Computed values

Q: What does r2SCAN+rVV10 give for tetragonal Sr2ZnN2 (001) covered by tetragonal Zr2Ni (110), lattice match 3?
A: The minimum interfacial distance is 1.78 Å and the interface dipole potential step ΔV is 2.83 eV.